| crystal | symmetry | functional | remark | maximum magnon velocity v$_{max}$ [km/s] |
|---|---|---|---|---|
| FeNb2Se4 | C2/m | r2SCAN | With all its spins parallel, the crystal lies 68 meV per spin above this order in r2SCAN, which is far more than in the model. So its spins don't follow the model, and none of these values can be relied on | 12 |